CaCo2O4 (P2/m)
functional: r2SCAN+U
unit cell volume (7 atoms): 74.27 Å³

Pb₃SeTe₂ (P3̄m1, trigonal)
functional: WC
unit cell volume (6 atoms): 193.5 Å³

Zr2Zn3Ge (Pmm2)
functional: HSE12s
unit cell volume (Z = 1): 103.3 Å³
volume per atom: 17.22 Å³

Mg₂CdAg₃Cu₂ (C222, orthorhombic)
functional: SevenNet-l3i5 (machine-learned potential)
unit cell volume (16 atoms): 271.3 Å³

Y₂GeI₂ (P3̄m1, trigonal)
functional: r2SCAN+rVV10
unit cell volume: 163.0 Å³
number of atoms in the cell: 5
volume per atom: 32.59 Å³

ZrRuNiSi₂ (I4̄m2, tetragonal)
functional: DFT-PBEsol
unit cell volume (Z = 2): 142.8 Å³

LaZn2NbN4 (P3121)
functional: DFT-r2SCAN
unit cell volume (24 atoms): 331.0 Å³

YSc3AlN5 (Cm)
functional: DFT (LDA)
unit cell volume (20 atoms): 218.4 Å³